Task: estimate the HSE06 result for LuInO₃ [Imma] (remark: doubtful: two programs disagree under PBEsol).
Answer: ρ 8.507 g/cc
As measured, LuInO3 (P63cm) has a density of 8.3 g/cm³.

Task: estimate the r2SCAN+U result for MnAl₂TeO₈ [Cmmm].
Answer: Te 5p orbital occupancy per atom 1.3, DOS-weighted average of E − E_VBM over occupied Te 5p states -6.63 eV, O 2p orbital occupancy per atom 5.0 and DOS-weighted average of E − E_VBM over occupied O 2p states -3.39 eV

Q: What does r2SCAN+rVV10 give for NaCaBiCl6 [P-31c]?
A: The main component Vzz of the EFG tensor at Na is 0.109 ×10²¹ V/m², the asymmetry parameter of the electric field gradient at Na is 0.00, the absolute value of eQV_zz/h at the sodium nucleus is 0.274 MHz, the Na NQR frequency ν_NQR (highest line) is 0.137 MHz, the main component Vzz of the EFG tensor at Ca is 0.62 ×10²¹ V/m² and the asymmetry parameter of the electric field gradient at Ca is 0.00.

Q: What does r²SCAN give for Ba₂Sc₂O₅ [Ima2]?
A: The powder SHG coefficient is 2.03 pm/V, the largest nonlinear optical coefficient d with fundamental and second harmonic polarised in the same direction is 3.05 pm/V and the Miller coefficient is 0.077 pm/V.

Task: estimate the HSEsol result for a (100)-oriented MnAu₂Ag surface [I-4m2] (thickness t = 8.0 Å) (remark: doubtful: it includes the strain energy of another functional's geometry).
Answer: surface energy σ 1.3 J/m^2

Task: estimate the PBEsol result for IrPt [P4/nmm].
Answer: mean density of states in a window of roughly ±0.2 eV centred on EF 1.133 states/eV per atom, average Fermi velocity 4.480 10⁵ m/s, Voigt–Reuss–Hill shear modulus 142.4 GPa, modulus of elasticity (Hill average) 373.5 GPa, elastic modulus C11 563.9 GPa and elastic modulus C12 195.1 GPa

Q: What does r²SCAN give for NaRaY(BO₃)₂ [R-3]?
A: The formation enthalpy is -3.0 eV atom⁻¹.

Task: estimate the r²SCAN result for YMoN₃ [C2/c].
Answer: calculated direct-gap volume deformation potential aV -2.79 eV and K 43.7 GPa

Q: What does r²SCAN give for TlBe₂(BO₃)F₂ [R32]?
A: The ab-plane effective electron mass is 0.75 m0 and the me*[001] is 0.39 m0.

Q: What does r2SCAN+rVV10 give for a (11-20)-oriented Fe₂Co₃Ni₂ surface [R3m] (thickness t = 3.7 Å)?
A: The calculated band-gap energy is 0.0 eV.

Q: What does GFN1-xTB (tight binding) give for WC-type ZrSe [P-6m2]?
A: The mean atomic volume is 22 Å3/atom.

Task: estimate the PBEsol result for neutral antisite copper on the rhodium sublattice (next to 6 Al and 2 Cu) in Rh₆CuAl₅ [C2/m] (periodic cell with 36 atoms).
Answer: mean density of states in a window of roughly ±0.4 eV centred on EF 0.235 states/eV per atom

Task: estimate the r²SCAN result for CsCaH₂F [P4/mmm].
Answer: ab-plane effective electron mass 0.48 m0 and me*[001] 0.47 m0

Task: estimate the HISS+SOC result for SrRhSi [P4/nmm].
Answer: calculated band-gap energy 0.0 eV

Task: estimate the r2SCAN+rVV10 result for melt-quenched amorphous Al–Hf–O–N (35.9 at.% Al, 7.9 at.% Hf, 29.2 at.% O and 27 at.% N) (remark: a learned potential made the glass).
Answer: high-frequency dielectric constant 4.02 and static permittivity εs 11.7

Q: What does r2SCAN+rVV10 with HSE06 band edges give for InTaO₄(11-1) deposited on monoclinic ZrO₂(11-1)?
A: The Ev(InTaO₄) - Ev(ZrO₂) is -0.63 eV and the Ec(InTaO₄) - Ec(ZrO₂) is -0.47 eV.

Q: What does SCAN+rVV10 give for RuNi2Si4 [R-3m]?
A: The formation enthalpy is -0.4 eV atom⁻¹.

Task: estimate the HISS result for Mg₃Zn₃S₂Te₄ [P3m1].
Answer: average electron effective mass 0.26 m0

Q: What does MACE-MPA-0 (machine-learned potential) give for BaGe₂ (barium digermanide) [P-3m1] (same cell size and shape as BaSi₂)?
A: The lowest zone-center optical phonon frequency (negative if imaginary) is 115.3 cm^-1.

Q: What does r²SCAN give for AuSbAs₂ [R3m]?
A: The Drude plasma frequency is 8.94 eV, the vF,rms is 12.9 ×10⁵ m/s, the product of electrical resistivity ρ and carrier mean free path λ is 8.42 ×10⁻¹⁶ Ω m², the minimum plasma energy ħω_p is 8.93 eV, the maximum plasma energy ħω_p is 8.97 eV and the electrical resistivity times electron mean free path (ρ·λ) for transport along the best axis is 8.30 ×10⁻¹⁶ Ω m².

Task: estimate the r²SCAN result for FeIr₂ [C2/m].
Answer: main component Vzz of the EFG tensor at Fe -0.92 ×10²¹ V/m²

Q: What does HSE06+SOC give for electrons in Zn5TeSe4 [I-4m2]?
A: The Seebeck coefficient (1e+18 cm⁻³ doping, 300 K) is -238 uV/K, the Seebeck coefficient (1e+19 cm⁻³ doping, 300 K) is -84 uV/K and the Seebeck coefficient (1e+20 cm⁻³ doping, 300 K) is -24 uV/K.

Task: estimate the PBEsol result for BaSb [P-62m].
Answer: mean atomic volume 42 Å3/atom

Q: What does r2SCAN+U+rVV10 shifted to the HSE06 gap give for Cs₂VI₂Cl₄ [Immm]?
A: The long-wavelength refractive index is 2.14, the electronic part of the relative permittivity (εel) is 4.58, the n at 589 nm is 1.64, the double refraction at long wavelengths is 0.226, the optical anisotropy Δn (589 nm) is 0.242 and the direct absorption edge (α = 1 μm⁻¹) is 1.54 eV.

Task: estimate the LDA result for Sc₄SbTe₄ [C2/m] (-2% [001] uniaxial strain).
Answer: mean atomic volume 26 Å3/atom

Q: What does r²SCAN give for the (010) surface of Y2Pd5Zn5 [Pmmm]?
A: The surface energy σ is 1.3 J/m^2.

Q: What does r2SCAN+rVV10 give for MnAlTe₄ [P2/m]?
A: The ρ is 6.12 g/cc.

Q: What does r²SCAN give for Zr2Sn [P63/mmc]?
A: The mean atomic volume is 22 Å3/atom.

Q: What does r2SCAN shifted to the HSE06 gap give for Cu2FeZr3S8 [R-3m]?
A: The long-wavelength refractive index is 3.65, the electronic part of the relative permittivity (εel) is 13.4, the n at 589 nm is 3.18, the double refraction at long wavelengths is 0.092, the optical anisotropy Δn (589 nm) is 0.275 and the direct absorption edge (α = 1 μm⁻¹) is 0.82 eV.

Task: estimate the r2SCAN with HSE06 band edges result for chlorine at the oxygen position in SrTiO₃ (strontium titanium trioxide) [P4mm] (Wyckoff site 1b, x = 0.5, y = 0.5, z = 0.02, growth conditions minimizing the defect formation energy) (remark: further charges may be stable; By its imaginary polar vibration the perfect crystal would distort at 0 K, and these numbers are for the undistorted form).
Answer: defect formation energy ΔHD,q (q = 0, EF = EV) 2.57 eV

Q: What does HSE06+SOC give for hole carriers in YSbSe₃ [P2₁/m]?
A: The Seebeck coefficient (1e+18 cm⁻³ doping, 300 K) is 472 uV/K, the Seebeck coefficient (1e+19 cm⁻³ doping, 300 K) is 275 uV/K, the Seebeck coefficient (1e+20 cm⁻³ doping, 300 K) is 99 uV/K and the Seebeck coefficient (1e+21 cm⁻³ doping, 300 K) is 31 uV/K.

Task: estimate the r2SCAN+U result for Co2Te3O8 [C2/c] (at 300 K).
Answer: cubic anharmonic force as a percentage of the harmonic force at classical thermal displacements 15, percent 4-phonon contribution to τ⁻¹ of heat-carrying phonons 9 and tunnelling contribution as a percentage of thermal conductivity 15